Computed values

orthorhombic InPt6Pd5 [#71]
functional: r2SCAN
unit cell volume: 369.8 Å³
number of atoms in the cell: 24

rhombohedral NiMg4S5 [#166]
functional: r2SCAN+rVV10
unit-cell volume (hexagonal axes, 30 atoms): 503.7 Å³

trigonal Ag2CsFrTe2 [#164]
functional: r2SCAN+SOC
unit cell volume (6 atoms): 230.6 Å³

MgNa2SiSe4 [Fmm2]
functional: SevenNet-l3i5+D3(BJ) (machine-learned potential)
cell volume (Z = 4): 859.8 Å³

tetragonal Al3InSc3N7 [#107]
functional: PET-OMat-S+D3(BJ) (machine-learned potential)
cell volume (Z = 2): 289.4 Å³
volume per atom: 10.34 Å³

tetragonal AuTiGeSi [#129]
functional: PET-MAD-S 1.6 (machine-learned potential)
unit cell volume: 129.0 Å³
number of atoms in the cell: 8

monoclinic LaLiO2 [#14]
functional: PBEsol
cell volume: 204.8 Å³
number of atoms in the cell: 16
volume per atom: 12.80 Å³

α-GaN
functional: LDA
unit cell volume: 44.32 Å³
number of formula units Z: 2

triclinic Ir23Ge3O3 [#2]
functional: r2SCAN
conventional cell volume: 841.0 Å³
number of atoms in the cell: 58

β-CuI [#164]
functional: HSE06+D3
unit-cell volume (Z = 2): 101.3 Å³

Zr2Ta2NbNi [C2/m]
functional: PBEsol
unit cell volume (Z = 2): 218.9 Å³

cubic Al2Pd [#225]
functional: PET-OMAD-S (machine-learned potential)
conventional cell volume (Z = 4): 204.3 Å³